First-principles data

| crystal | method | valence offset (film less substrate) [eV] | conduction offset (film less substrate) [eV] |
|---|---|---|---|
| film of monoclinic Al2O3(100) on rhombohedral BaTiO3(11-20) | r²SCAN+rVV10 with HSE06 band edges | 0.569 | 3.54 |